Simulation summary

Ag4Au4Te in I4/mmm | DFT-r2SCAN | CIE 1976 lightness: 83 | color coordinate a*: -1 | b* (CIELAB color): 2 | metric chroma C*ab: 2
Pd12CuBi3 in P4/mmm | DFT-r2SCAN | CIE 1976 lightness: 85 | color coordinate a*: -1 | b* (CIELAB color): 2 | metric chroma C*ab: 2
Pt3Bi2S2 in I213 | DFT-r2SCAN | CIE 1976 lightness: 76 | color coordinate a*: -1 | b* (CIELAB color): 4 | metric chroma C*ab: 4
MgZr4C2Bi in P-6m2 | DFT-r2SCAN | CIE 1976 lightness: 75 | color coordinate a*: 1 | b* (CIELAB color): 9 | metric chroma C*ab: 9
MgRuP in P4/nmm | DFT-r2SCAN | CIE 1976 lightness: 71 | color coordinate a*: 0.00 | b* (CIELAB color): 3 | metric chroma C*ab: 3
BaLaB12 in P4/mmm | DFT-r2SCAN | CIE 1976 lightness: 58 | color coordinate a*: -8 | b* (CIELAB color): -5 | metric chroma C*ab: 9
PdAuSb in I4mm | DFT-r2SCAN | CIE 1976 lightness: 81 | color coordinate a*: -1 | b* (CIELAB color): 0.00 | metric chroma C*ab: 1
Sc6Sn2O in P-3m1 | DFT-r2SCAN | CIE 1976 lightness: 72 | color coordinate a*: 0.00 | b* (CIELAB color): 5 | metric chroma C*ab: 5
Zr2MoZn in P4/mmm | DFT-r2SCAN | CIE 1976 lightness: 75 | color coordinate a*: 2 | b* (CIELAB color): -3 | metric chroma C*ab: 4
YPt9Al2 in P4/mmm | DFT-r2SCAN | CIE 1976 lightness: 81 | color coordinate a*: 0.00 | b* (CIELAB color): -4 | metric chroma C*ab: 4
Mg4AuZn3 in R-3m | DFT-r2SCAN | CIE 1976 lightness: 95 | color coordinate a*: -2 | b* (CIELAB color): 6 | metric chroma C*ab: 6
Cu2AlS3 in Cc | DFT-r2SCAN | CIE 1976 lightness: 38 | color coordinate a*: -4 | b* (CIELAB color): -6 | metric chroma C*ab: 7